{"formula": "monoclinic Cu2Ni3Pd2", "sg": "Cm, no. 8", "xc": "LDA", "remark": "another spin order may be lower", "magnetic moment [μB per formula unit]": 1.81}